Formula; Space group; Case; Theory; Remark; Formation energy (E_F = E_g/2) [eV]
zuktamrurite (FeP₂); -; S-for-P substitution, at the defect's most favorable μ limit; r2SCAN with HSE06 band edges; further charges may be stable; 0.08
orthorhombic BaSiN₂; Cmce, no. 64; N self-interstitial, at the defect's most favorable μ limit; r2SCAN with HSE06 band edges; -; 3.36
SrCa2Te3; Immm; interstitial H, in the growth that favours it most; r2SCAN+rVV10 with HSE06 band edges; -; 2.03
tetragonal AgCd₂AlS₄; I-42m, no. 121; Ag-on-Cd antisite, at the defect's most favorable μ limit; r2SCAN with HSE06 band edges; further charges may be stable; 0.33
orthorhombic BPS₄; I222, no. 23; F-for-S substitution, at the defect's most favorable μ limit; r2SCAN+rVV10 with HSE06 band edges; -; 1.49
rhombohedral Ba₃W₂O₉; R-3c, no. 167; H interstitial, at the defect's most favorable μ limit; r2SCAN with HSE06 band edges; -; 0.42
monoclinic GaAl₂N₃; Cm, no. 8; H interstitial, at the defect's most favorable μ limit; r2SCAN with HSE06 band edges; -; 2.27
double perovskite Sr₂YSbO₆; -; Er-for-Y substitution, at the defect's most favorable μ limit; r2SCAN with HSE06 band edges; further charges may be stable; 0.09
monoclinic Y₂Mo₄O₁₅; P2₁/c, no. 14; Co-for-Mo substitution, 4e site at (0.12, 0.1, 0.16), most favorable growth conditions for the defect; r2SCAN with HSE06 band edges; -; 4.56
zinc-blende ZnS; -; Li-for-Zn substitution, at the defect's most favorable μ limit; r2SCAN with HSE06 band edges; further charges may be stable; -0.15
orthorhombic BaYCuTe₃; Cmcm, no. 63; Cu-on-Y antisite, at the defect's most favorable μ limit; r2SCAN+rVV10 with HSE06 band edges; further charges may be stable; 0.83
Sr2NF; Fd-3m; O on N's site, in the growth that favours it most; r2SCAN with HSE06 band edges; -; -0.26
rhombohedral Cu₄Zr₇S₁₆; R3m, no. 160; Zr-on-Cu antisite, Wyckoff site 3a, (x, y, z) = (0, 0, 0.29), atomic chemical potentials minimizing the defect formation energy; r2SCAN with HSE06 band edges; "further charges may be stable; Its formation energy is below zero at every Fermi level, so either the crystal takes up this defect in bulk, or a competing phase that would limit it isn't listed"; -1.81
monoclinic YSc₃O₆; P2₁/m, no. 11; Mg-for-Y substitution, at the defect's most favorable μ limit; r2SCAN with HSE06 band edges; -; 0.70
rhombohedral RbDyS₂; R-3m, no. 166; Tm-for-Dy substitution, at the defect's most favorable μ limit; r2SCAN+rVV10 with HSE06 band edges; -; 0.02
rhombohedral Ba₄Nb₂TeO₁₂; R3m, no. 160; K-for-Ba substitution, Wyckoff site 3a, (x, y, z) = (0, 0, 0.15), atomic chemical potentials minimizing the defect formation energy; r2SCAN with HSE06 band edges; further charges may be stable; 0.35
BiCoSe; P213; Br on Se's site, in the growth that favours it most; r2SCAN with HSE06 band edges; -; 1.05
orthorhombic In₄Se₃; Pnnm, no. 58; F-for-Se substitution, 4g site at (0.34, 0.42, 0), under growth conditions most favorable to the defect; r2SCAN+rVV10 with HSE06 band edges; -; 0.52
monoclinic TlSbP₂Se₆; P2₁, no. 4; As-for-Se substitution, Wyckoff site 2a, (x, y, z) = (0.15, 0.41, 0.52), atomic chemical potentials minimizing the defect formation energy; r2SCAN+rVV10 with HSE06 band edges; -; 0.23
orthorhombic WO₂Cl₂; Pmc2₁, no. 26; O self-interstitial, Δμ from equilibrium with the host's decomposition products; r2SCAN+rVV10 with HSE06 band edges; further charges may be stable; 3.97
rhombohedral Ba₂SeS; R-3m, no. 166; N-for-S substitution, at the defect's most favorable μ limit; r2SCAN+rVV10 with HSE06 band edges; -; 1.66
La3CuO2S3; Pnma; Zr on La's site, site 4c at 0.29 0.25 0.39, in the growth that favours it most; r2SCAN with HSE06 band edges; further charges may be stable; 0.90
monoclinic Cu₂HgSiTeS₃; Cm, no. 8; Li-for-Hg substitution, at the defect's most favorable μ limit; r2SCAN with HSE06 band edges; further charges may be stable; -0.32
cinnabar HgTe; -; La-for-Hg substitution, at the defect's most favorable μ limit; r2SCAN+rVV10 with HSE06 band edges; further charges may be stable; 1.13
monoclinic Ag₂Ga₂SeS₃; C2, no. 5; N-for-Se substitution, at the defect's most favorable μ limit; r2SCAN with HSE06 band edges; -; 2.49
rhombohedral RbYS₂; R-3m, no. 166; N-for-S substitution, at the defect's most favorable μ limit; r2SCAN+rVV10 with HSE06 band edges; -; 1.63
cubic HgCd₃Te₄; P-43m, no. 215; Te-on-Cd antisite, at the defect's most favorable μ limit; r2SCAN+rVV10 with HSE06 band edges; further charges may be stable; 1.49
orthorhombic Ag₂GeTeS₂; Imm2, no. 44; F-for-Te substitution, at the defect's most favorable μ limit; r2SCAN+rVV10 with HSE06 band edges; -; 1.42
monoclinic SrCa₄O₅; C2/m, no. 12; Sr vacancy defect, at the defect's most favorable μ limit; r2SCAN with HSE06 band edges; -; 0.29
monoclinic TiS₃; P2₁/m, no. 11; As-for-S substitution, 2e site at (0.03, 0.25, 0.82), most favorable growth conditions for the defect; r2SCAN+rVV10 with HSE06 band edges; further charges may be stable; 1.79
rhombohedral SnGeTe₂; R3m, no. 160; F-for-Te substitution, Wyckoff site 3a, (x, y, z) = (0, 0, 0.78), atomic chemical potentials minimizing the defect formation energy; r2SCAN+rVV10 with HSE06 band edges; further charges may be stable; 1.19
cubic Mg₃ZnS₄; P-43m, no. 215; Tm-for-Zn substitution, at the defect's most favorable μ limit; r2SCAN with HSE06 band edges; further charges may be stable; 0.52